First-principles data

formula  space group  functional  result
Mg3Hf4Zr2N3  P-1  PET-OMAD-S (machine-learned potential)  volume of the unit cell 203.7 Å³; number of atoms in the cell 12
Al4GaN5  No. 160  HSE06  volume of the unit cell (hexagonal axes) 317.7 Å³; number of atoms in the cell 30; volume per atom 10.59 Å³